First-principles data

When CaCu2Sn [R-3m, No. 166] is calculated with DFT-HSE06, the conventional cell volume (hexagonal axes, 12 atoms) is 253.6 Å³ and the volume per atom is 21.14 Å³. When RuNi2Si2 [I4/mmm, No. 139] is calculated with DFT-r2SCAN, the conventional cell volume is 121.7 Å³ and the number of atoms in the cell is 10. When TaNbP2 [P-6, No. 174] is calculated with PET-OMat-S (machine-learned potential), the conventional cell volume is 218.6 Å³ and the number of formula units Z is 3. We ran DFT-PBE on AgPtNi2Cd3Sn3 [Pm, No. 6] and found that its conventional cell volume (10 atoms) is 199.6 Å³. When RbNa4AuP2 [R-3m] is calculated with DFT-HSE06, the conventional cell volume (hexagonal axes) is 625.0 Å³ and the number of atoms in the cell is 24. We ran PET-MAD-S 1.6 (machine-learned potential) on Ba4PbTe5 [I4/mmm] and found that its conventional cell volume (Z = 2) is 838.4 Å³. When CuH2N [P-421m, No. 113] is calculated with rVV10, the conventional cell volume is 64.41 Å³, the number of atoms in the cell is 8 and the volume per atom is 8.051 Å³. When Fe2SiSn2 [Cmce, No. 64] is calculated with DFT-PBE, the conventional cell volume (40 atoms) is 650.8 Å³. When RhCu8 [I4/mmm, No. 139] is calculated with PET-MAD-S 1.6 (machine-learned potential), the conventional cell volume (18 atoms) is 212.4 Å³. When CoZn [I41/amd, No. 141] is calculated with DFT-r2SCAN, the conventional cell volume (Z = 4) is 97.12 Å³ and the volume per atom is 12.14 Å³. We ran DFT-PBEsol on Al8AsP7 [P3m1, No. 156] and found that its conventional cell volume (16 atoms) is 332.0 Å³. When CrFeAl12 [Amm2] is calculated with DFT-PBE, the conventional cell volume is 432.3 Å³ and the number of formula units Z is 2. We ran SevenNet-l3i5 (machine-learned potential) on YFe2Si2 [I4/mmm] and found that its conventional cell volume (10 atoms) is 150.0 Å³. When BaPdSn2 [Cmcm] is calculated with DFT-PBEsol, the conventional cell volume is 427.5 Å³ and the number of formula units Z is 4. We ran DFT-r2SCAN on LaMnAsO6 [P312, No. 149] and found that its conventional cell volume is 110.2 Å³ and its number of formula units Z is 1. We ran PET-OMat-S (machine-learned potential) on Ti4HfGe3 [I4/mcm, No. 140] and found that its conventional cell volume is 536.9 Å³ and its number of formula units Z is 4. We ran PET-OMAD-S (machine-learned potential) on L12 LaTl3 [Pm-3m, No. 221] and found that its conventional cell volume (Z = 1) is 111.0 Å³. When Pt2GeSn [Fdd2, No. 43] is calculated with DFT-r2SCAN, the conventional cell volume is 1190 Å³, the number of formula units Z is 16 and the volume per atom is 18.60 Å³. We ran DFT-r2SCAN on CsAgPtF6 [P312] and found that its conventional cell volume (Z = 1) is 191.0 Å³ and its volume per atom is 21.23 Å³. When TiSe [P63/mmc, No. 194] is calculated with optB86b-vdW, the conventional cell volume is 67.96 Å³, the number of formula units Z is 2 and the volume per atom is 16.99 Å³. We ran PET-OMat-S (machine-learned potential) on NaPdSb [P63/mmc, No. 194] and found that its conventional cell volume is 122.2 Å³ and its number of atoms in the cell is 6. When CoNi3Si8 [I4/mmm, No. 139] is calculated with DFT-r2SCAN, the conventional cell volume is 612.4 Å³ and the number of atoms in the cell is 48. We ran DFT-r2SCAN on CaHgH3 [R3c] and found that its conventional cell volume (hexagonal axes) is 434.0 Å³, its number of atoms in the cell is 30 and its volume per atom is 14.47 Å³. When Y3Ag2Al [C2/m, No. 12] is calculated with HISS, the conventional cell volume (Z = 2) is 290.5 Å³. We ran rev-vdW-DF2 on GaAsP2S6 [P21, No. 4] and found that its conventional cell volume is 443.5 Å³ and its number of atoms in the cell is 20. When Zn2SiTe4 [P-42m, No. 111] is calculated with r²SCAN+rVV10, the conventional cell volume (7 atoms) is 217.8 Å³ and the volume per atom is 31.11 Å³. When SrHfNi4Si4 [C2/m] is calculated with DFT-PBEsol, the conventional cell volume (20 atoms) is 289.0 Å³. When U2SbAsSe2 [P21/m, No. 11] is calculated with DFT-r2SCAN, the conventional cell volume is 296.7 Å³, the number of formula units Z is 2 and the volume per atom is 24.73 Å³. We ran DFT-r2SCAN on KPuSn2F8 [P-1, No. 2] and found that its conventional cell volume (12 atoms) is 216.0 Å³. We ran DFT-r2SCAN on Al2GeSe [I-42d, No. 122] and found that its conventional cell volume is 379.2 Å³ and its number of atoms in the cell is 16. We ran r²SCAN+D4 on B2OS2 [P-3m1, No. 164] and found that its conventional cell volume is 64.80 Å³ and its number of atoms in the cell is 5. We ran DFT-PBEsol on AlIn3 [Pm-3m, No. 221] and found that its conventional cell volume is 93.32 Å³, its number of formula units Z is 1 and its volume per atom is 23.33 Å³.